DFT results

Task: estimate the DFT-LDA result for Cu2Na2SeTe (P4mm).
Answer: unit cell volume 116.4 Å³ and number of formula units Z 1

Q: What does r2SCAN+rVV10 give for La4IrSe3 (Cmmm)?
A: The conventional cell volume (16 atoms) is 452.2 Å³.

Q: What does r2SCAN meta-GGA give for Ir3P4RuY2 (P-4m2)?
A: The unit cell volume is 160.1 Å³, the number of formula units Z is 1 and the volume per atom is 16.01 Å³.

Task: estimate the DFT (PBE) result for BaAlSi (P-6m2).
Answer: conventional cell volume 83.46 Å³ and number of atoms in the cell 3

Q: What does r2SCAN meta-GGA give for KO2Y (Fd-3m)?
A: The cell volume (64 atoms) is 1004 Å³.

Task: estimate the optB88-vdW result for post-perovskite zinc metagermanate.
Answer: volume of the conventional unit cell (20 atoms) 196.4 Å³ and volume per atom 9.818 Å³

Task: estimate the r2SCAN+rVV10 result for Sn3As4 (R-3m).
Answer: volume of the conventional unit cell (hexagonal axes) 497.5 Å³ and number of atoms in the cell 21

Task: estimate the MACE-MPA-0 (machine-learned potential) result for BaO3Ta (Pm-3m).
Answer: cell volume V (Z = 1) 70.66 Å³

Q: What does DFT (PBE) give for SiO2 (I41/amd)?
A: The unit-cell volume (12 atoms) is 106.0 Å³.

Q: What does r2SCAN meta-GGA give for Ca3Cu7Mg2 (R-3m)?
A: The volume of the conventional unit cell (hexagonal axes) is 631.8 Å³ and the number of atoms in the cell is 36.

Task: estimate the r2SCAN meta-GGA result for Mn2N4W (Fd-3m).
Answer: unit cell volume (Z = 8) 599.2 Å³ and volume per atom 10.70 Å³

Task: estimate the r2SCAN meta-GGA result for Cu4Zn3Al2 (P-3m1).
Answer: cell volume V 115.0 Å³, number of formula units Z 1 and volume per atom 12.78 Å³

Task: estimate the HSE06 hybrid DFT result for AlGa3InN5 (R3m).
Answer: volume of the unit cell (hexagonal axes) 358.7 Å³, number of atoms in the cell 30 and volume per atom 11.96 Å³

Q: What does DFT-LDA give for IrNi2PtSc2 (C2/m)?
A: The cell volume is 173.4 Å³ and the number of formula units Z is 2.

Q: What does EAM (force field) give for B2 WMo (Pm-3m)?
A: The volume of the conventional unit cell is 31.80 Å³, the number of formula units Z is 1 and the volume per atom is 15.90 Å³.

Task: estimate the DFT (PBEsol) result for Au2Cs2Mg2SSe3 (Cm).
Answer: unit cell volume (20 atoms) 564.0 Å³